Compound, System, Theory, Defect formation energy [eV]
NiAs-type ScTe, "neutral vacant Te site, Te-rich growth conditions", r²SCAN+rVV10, 4.5